DFT results

When Sc5Ag4Al (space group P4/mmm, tetragonal) is calculated with LDA, the unit cell volume is 185.8 Å³, the number of atoms in the cell is 10 and the volume per atom is 18.58 Å³.

When bcc vanadium metal is calculated with PET-OMat-S (machine-learned potential), the unit cell volume (2 atoms) is 26.87 Å³.

We ran HSE06 on LaLuScAg3 (space group I4/mmm) and found that its unit cell volume is 565.0 Å³ and its number of formula units Z is 4.

We ran PBEsol on TiTcAl2 (space group P4/mmm, tetragonal) and found that its unit cell volume (4 atoms) is 58.68 Å³.

When CuNbMo14 (space group Cmmm) is calculated with MACE-MPA-0 (machine-learned potential), the unit cell volume is 502.8 Å³ and the number of atoms in the cell is 32.

We ran PET-OMAD-S (machine-learned potential) on Ti3LiAl2 (space group Cmmm) and found that its unit cell volume is 187.8 Å³ and its number of formula units Z is 2.

When BaPbSn2O6 (space group I4mm, tetragonal) is calculated with MACE-MPA-0 (machine-learned potential), the unit cell volume is 290.9 Å³, the number of atoms in the cell is 20 and the volume per atom is 14.54 Å³.

We ran r²SCANh on Sr4Sn3O10 (space group Cmce, orthorhombic) and found that its unit cell volume (Z = 4) is 1006 Å³ and its volume per atom is 14.79 Å³.